| crystal | space group | system | functional | result |
|---|---|---|---|---|
| B1 MnO | - | (100) surface plane, MnO termination above MnO | r2SCAN+U | depth of empty surface states below the conduction band minimum 0.16 eV; mean of the two principal surface stresses (tension positive) 3.5 N/m |
| rhombohedral barium iridium oxide Ba₄IrO₆ | R3̄c | (101̄1) surface plane, half a plane of O termination above half a plane of Ir, half a plane of O and Ba | DFT-r2SCAN | depth of empty surface states below the conduction band minimum 0.11 eV; mean of the two principal surface stresses (tension positive) -0.1 N/m |
| rhombohedral lutetium copper oxide LuCuO₂ | R3̄m | (011̄5) surface plane, half a plane of Cu termination above LuO₂ | DFT-r2SCAN | depth of empty surface states below the conduction band minimum 0.86 eV; mean of the two principal surface stresses (tension positive) 1.0 N/m |
| Bi2Pd(SeO3)4 | P21/c | (100) surface, ending in O over BiO | DFT-r2SCAN | depth of empty surface states below the conduction band minimum 0.10 eV; mean of the two principal surface stresses (tension positive) 0.1 N/m |
| triclinic C₂₀H₂₆CoF₈N₄O₁₀ | P1̄ | (110) surface plane, H (out of C₂OH) termination above C (out of C₂OH), 2 H (out of FH₂), HN (out of H₂N), CH (out of COH), C, OH (out of OFH), CN, half a plane of H and CF and, on the other side, half a plane of H termination above F (out of OFH), O (out of COH), H (out of H₂N), F (out of FH₂), COH (out of C₂OH), O, CoC₂, O, C₂O (out of C₂OH) and FH₂ | r2SCAN+rVV10 | depth of empty surface states below the conduction band minimum 0.42 eV; half the trace of the mean surface stress tensor (tensile positive) 0.1 N/m |